First-principles data

[r2SCAN+rVV10] YNi2(111) (Fd-3m) grown on CaMg2As2(0001) (P-3m1): smallest cross-interface atomic separation = 2.31 angstrom
[r2SCAN+rVV10] SiO2(001) (P43212) grown on Cu2ZnSnS4(001) (I-4): smallest cross-interface atomic separation = 1.93 angstrom, dipole potential step across the interface = 1.41 eV
[r2SCAN+rVV10] NbB2(10-11) (P6/mmm) grown on CuPN2(100) (I-42d): smallest cross-interface atomic separation = 1.53 angstrom, dipole potential step across the interface = -0.60 eV
[r2SCAN+rVV10] P-3m1 Sb2Te(0001) on P21/c Bi2O3(010): smallest cross-interface atomic separation = 2.10 angstrom, dipole potential step across the interface = 1.06 eV
[r2SCAN+rVV10] Mo2N(001) (I41/amd) grown on LaOF(001) (P4/nmm): smallest cross-interface atomic separation = 2.15 angstrom, dipole potential step across the interface = -0.07 eV
[r2SCAN+rVV10] P63/mmc Mg(0001) on P-3m1 Ge2Sb2Te5(0001): smallest cross-interface atomic separation = 2.87 angstrom, dipole potential step across the interface = -0.35 eV
[r2SCAN+rVV10] Ca(111) (Fm-3m) grown on AlGaN2(010) (Pmc21) [wurtzite (10-10)], coincidence cell 2: smallest cross-interface atomic separation = 2.41 angstrom, dipole potential step across the interface = -1.37 eV
[r2SCAN+rVV10] C(0001) (P63/mmc) grown on CaF2(111) (Fm-3m): smallest cross-interface atomic separation = 3.22 angstrom, dipole potential step across the interface = -0.0437 eV
[r2SCAN+rVV10] Al(111) (Fm-3m) grown on Si2CN4(100) (Aea2): smallest cross-interface atomic separation = 1.88 angstrom, dipole potential step across the interface = -0.657 eV
[r2SCAN+rVV10] LaS(100) (Fm-3m) grown on SrS(100) (Fm-3m): smallest cross-interface atomic separation = 2.96 angstrom, dipole potential step across the interface = -0.00634 eV
[r2SCAN+rVV10] MoO2(001) (P42/mnm) grown on NaYS2(10-14) (R-3m): smallest cross-interface atomic separation = 2.17 angstrom, dipole potential step across the interface = 0.58 eV
[r2SCAN+rVV10] TiN(100) (Fm-3m) grown on CaCd2Sb2(10-11) (P-3m1): smallest cross-interface atomic separation = 2.54 angstrom, dipole potential step across the interface = -0.59 eV
[r2SCAN+rVV10] TaN(11-20) (P-62m) grown on HoS(100) (Fm-3m): smallest cross-interface atomic separation = 2.20 angstrom
[r2SCAN+rVV10] CuAl2(110) (I4/mcm) grown on Si2CN4(100) (Aea2): smallest cross-interface atomic separation = 1.85 angstrom, dipole potential step across the interface = -0.23 eV
[r2SCAN+rVV10] TiN(100) (Fm-3m) grown on MgGeAs2(001) (I-42d): smallest cross-interface atomic separation = 2.29 angstrom, dipole potential step across the interface = -2.49 eV
[r2SCAN+rVV10] Fm-3m SnF3(110) on P41212 SiO2(100): smallest cross-interface atomic separation = 1.58 angstrom
[r2SCAN+rVV10] LaS(100) (Fm-3m) grown on Sb2S3(100) (Pnma): smallest cross-interface atomic separation = 2.71 angstrom, dipole potential step across the interface = -2.49 eV
[r2SCAN+rVV10] P63/mmc C(0001) on P4/nmm LaSF(001): smallest cross-interface atomic separation = 3.57 angstrom, dipole potential step across the interface = -0.344 eV
[r2SCAN+rVV10] P-43m Cu3NbS4(110) on P-4m2 HgCdTe2(100) [zincblende (110)]: smallest cross-interface atomic separation = 2.48 angstrom
[r2SCAN+rVV10] Mg(10-10) (P63/mmc) grown on PbSe(100) (Fm-3m): smallest cross-interface atomic separation = 2.80 angstrom, dipole potential step across the interface = 0.0164 eV
[r2SCAN+rVV10] Fm-3m LuS(100) on Pm-3m BaSnO3(100): smallest cross-interface atomic separation = 2.02 angstrom, dipole potential step across the interface = -0.681 eV
[r2SCAN+rVV10] SiO2(01-11) (P3221) grown on AlF3(10-14) (R-3c): smallest cross-interface atomic separation = 1.59 angstrom
[r2SCAN+rVV10] P4/nmm Ta2Se(001) on F-43m ZnTe(110): smallest cross-interface atomic separation = 3.66 angstrom, dipole potential step across the interface = -0.0784 eV
[r2SCAN+rVV10] Ta2C(01-11) (P-3m1) grown on LaCuO2(01-12) (R-3m): smallest cross-interface atomic separation = 1.91 angstrom, dipole potential step across the interface = 1.37 eV
[r2SCAN+rVV10] PdTe(0001) (P63/mmc) grown on LaRh2(111) (Fd-3m): smallest cross-interface atomic separation = 2.53 angstrom, V_CPD = 1.54 eV
[r2SCAN+rVV10] NbB(001) (Cmcm) grown on ZnSnO3(11-20) (R3c): smallest cross-interface atomic separation = 1.40 angstrom, dipole potential step across the interface = -2.15 eV
[r2SCAN+rVV10] GaAs(100) (F-43m) grown on Cu2ZnSnS4(100) (I-4): smallest cross-interface atomic separation = 2.32 angstrom
[r2SCAN+rVV10] FeAl3Si2(100) (Pbcn) grown on ZrO2(110) (P21/c): smallest cross-interface atomic separation = 1.78 angstrom, dipole potential step across the interface = 1.62 eV
[r2SCAN+rVV10] BaH2(001) (Pnma) grown on Ge(100) (Fd-3m), coincidence cell 3: smallest cross-interface atomic separation = 1.62 angstrom, dipole potential step across the interface = -2.20 eV
[r2SCAN+rVV10] SiC2N4(100) (Pn-3m) grown on Na2PtO2(010) (Immm): smallest cross-interface atomic separation = 2.37 angstrom